Calculated properties

compound & symmetry & system & method & remark & result \\
\hline
BaIr4Ge6 & I-42m & (001) surface, 4.5 Å film & r²SCAN & - & work function Φ 4.9 eV \\
Sc4Pt2CuZn & R-3m & (11-20) surface, 4.6 Å film & PBEsol & - & density of electronic states g(E) within roughly 0.2 eV on either side of the Fermi level 0.914 states/eV per atom \\
a-CH (mass density 2.273 g cm⁻³) & - & - & r2SCAN+rVV10 & a learned potential made the glass & Young's modulus (Y) 288 GPa; mean coordination 3.83; mean bond length ⟨d⟩ 1.497 angstrom; formation energy per atom (E_form) 0.180 eV atom⁻¹; pressure 32 GPa \\
calcium yttrium hafnium arsenide Ca2YHfAs4 & P2/m, No. 10 & - & r²SCAN & - & main component V_zz of the EFG tensor at Y 0.76 ×10²¹ V/m²; Y-site field-gradient asymmetry parameter 0.82; main component V_zz of the EFG tensor at Hf -4.05 ×10²¹ V/m²; Hf-site field-gradient asymmetry parameter 0.42; Hf NQCC (absolute value) 330 MHz; highest NQR transition frequency for Hf 69.5 MHz \\
Cd3Zn3Te5Se & Cm, No. 8 & - & SCAN & doubtful: it includes the strain energy of another functional's geometry & heat of formation -0.4 eV atom⁻¹ \\
gallium phosphide GaP & - & phosphorus vacancy defect (VP) & r2SCAN with HSE06 band edges & further charges may be stable & emission linewidth at 300 K for hole capture by the 0 charge state 0.34 eV \\
rhombohedral Sb2Te2Se(0001) with an orthorhombic Cr3C2(001) overlayer & - & - & r2SCAN+rVV10 & - & minimum distance across the interface d_min 2.57 angstrom; interface dipole barrier 0.57 eV \\
In4TeSeS2 & P1, No. 1 & - & PBEsol0 & - & calculated minimum direct band gap 2.001 eV \\